First-principles data

LiSm2OsO6 [P21/c], (010) surface, ending in O over O, from the bulk band edges by r²SCAN (remark: 4f levels left out) -> surface IP 5.40 eV
monoclinic InSbSe [#6] by DD-r²SCANH with spin-orbit coupling -> calculated band gap 1.55 eV
2D heterostructure PtSTe/GeSe by r²SCAN+rVV10 with HSE06 band edges -> conduction-band offset (PtSTe minus GeSe) -0.610 eV
orthorhombic Cd3Hg2S4Te [#44], at 1 GPa by Stillinger-Weber (force field) (remark: without LO-TO splitting) -> ω_max(Γ) 379 cm-1
Cu on InGaAs2(001) by r²SCAN with HSE06 band edges (remark: this method failed a lab check: a barrier's change between two contacts on one III–V crystal; this method failed a lab check: a barrier's change between two nitrides or other such compounds on Si or Ge) -> Schottky barrier height for electrons 0.06 eV, Schottky barrier height for holes 0.46 eV
tetragonal Y2Ni3RhAs4 [#115] by r²SCAN -> principal EFG component Vzz at the Y site 0.86 ×10²¹ V/m², asymmetry parameter η of the Y EFG tensor 0.87, principal EFG component Vzz at the Rh site -1.73 ×10²¹ V/m², asymmetry parameter η of the Rh EFG tensor 0.00
zinc-blende LiF [#216] by r²SCAN -> density ρ 2.18 g/cm3, energy above the convex hull of competing phases 44 meV atom⁻¹, cohesive energy of the solid 4.36 eV/atom [experiment: LiF (NaCl type, Fm-3m): cohesive energy 4.42 eV per atom; LiF (phase not stated): density 2.64 g/cm³ (single crystal, 4 K)]
tetragonal MnPtCu2 [#119] by r²SCAN -> absolute local spin moment on Mn including SOC 3.92 μ_B
monoclinic La4BiPS2 [#10] by r²SCAN+rVV10 -> bismuth 6p band centre (filled states only, Fermi level at zero) -2.15 eV, 3p orbital population per P atom (occupied states) 3.8, phosphorus 3p band centre (filled states only, Fermi level at zero) -2.52 eV, 3p orbital population per S atom (occupied states) 4.6, sulfur 3p band centre (filled states only, Fermi level at zero) -4.38 eV
orthorhombic Ca2Pd2Ge [#43], (100) surface, top layer CaPd, then CaPd and, on the other side, top layer Ge, then CaPd by r²SCAN -> averaged surface energy E_surf 1.06 J m⁻², mean direction-averaged surface stress (tensile positive) 1.2 N/m
NbRuCo2 [I4/mmm] by SevenNet-0 (machine-learned potential) (remark: doubtful: it relaxed to a cell whose proportions differ from the given one's by over 8%) -> average volume per atom 13.0 A^3/atom
NZP-type BaTi4(PO4)6, N replacing O by the study of a defect (r²SCAN, along one configuration coordinate) -> total Huang-Rhys (HR) factor of the defect centre 15.6, room-temperature linewidth of the acceptor emission band 0.738 eV
ReWSe2Te2 [P3m1] by HISS -> highest spin magnetic moment among all atomic sites 1.001 μ_B
CsSmS2 [P63/mmc], electrons by HSE -> (S²σ/τ)_max at T = 300 K 11 ×10¹⁰ W/(m K² s), (S²σ/τ)_max at T = 600 K 30 ×10¹⁰ W/(m K² s), (S²σ/τ)_max at T = 900 K 51 ×10¹⁰ W/(m K² s)
rhombohedral Ag3Bi3ZrSe8 [#166] by r²SCAN+rVV10 shifted to the HSE06 gap -> zero-frequency electronic refractive index 3.90, electronic contribution to the dielectric constant 15.2, index of refraction at 589 nm 5.74, optical birefringence (λ → ∞) 0.443, birefringence (λ = 589 nm) 1.217, absorption threshold for vertical transitions at α = 1 μm⁻¹ 1.66 eV
TiRu/ZnO (0001) Schottky contact by r²SCAN with HSE06 band edges (remark: this method failed its lab check) -> Schottky barrier height for electrons -1.13 eV, Schottky barrier height for holes 3.63 eV